monoclinic ScAg3F7 (Cm, #8) / DFT-r2SCAN / ħω_p: 0.44 eV / r.m.s. Fermi speed: 0.49 ×10⁵ m/s / ρ·λ: 137 ×10⁻¹⁶ Ω m² / min. plasma freq.: 0.25 eV / largest principal value of ω_p: 0.53 eV / resistivity–mean free path product along the best axis: 101 ×10⁻¹⁶ Ω m²
hexagonal Pt8LaCaB2 (P6/mmm, #191) / DFT-r2SCAN / size of the La NMR quadrupolar coupling C_Q: 80.3 MHz / position of the highest-frequency peak in the lanthanum NQR spectrum: 17.2 MHz / quadrupole asymmetry parameter for boron: 0.00
triclinic GaYBa2S5 (P-1, #2) / r2SCAN+rVV10 / C11: 70.2 GPa / C12: 29.4 GPa / C13: 26.8 GPa / C22: 88.4 GPa / C23: 24.8 GPa / C33: 70.5 GPa
CaMg2As2 (P-3m1) / DFT-r2SCAN / ΔH_f: -1.1 eV atom⁻¹
tetragonal Ga8Co4Ca (I4/mmm, #139) / DFT-r2SCAN / bulk modulus: 108 GPa
triclinic C3H4ON2S (P-1, #2) / r2SCAN+rVV10 shifted to the HSE06 gap / long-wavelength refractive index: 1.86 / electronic contribution to the dielectric constant: 3.47 / index of refraction at 589 nm: 1.92 / birefringence in the long-wavelength limit: 0.527 / refractive-index anisotropy at 589 nm: 0.609 / V-number: 19
antiperovskite MgCo3C (Pm-3m), (100) surface, ending in MgCo over Co2C / DFT-r2SCAN / workfunction: 4.4 eV
rhombohedral PdZnBi2O6 (R3, #146) / r2SCAN + spin-orbit coupling (remark: The undoped crystal's own electrons and holes change the coefficient by 10 μV/K or more up to 10¹⁸ per cm³ at 600 K and up to 10¹⁹ at 900 K, and the second set's often at heavier doping and lower temperature too. Those values, of which some even have their sign reversed, hang on the gap, and on giving electrons and holes the same relaxation time. r2SCAN usually makes a gap too narrow. HSE06 gives these bands a gap of 1.74 eV) / undoped Seebeck coefficient α at 600 K (scattering rate ∝ DOS): -770 μV K⁻¹ / undoped Seebeck coefficient α at 900 K (scattering rate ∝ DOS): -526 μV K⁻¹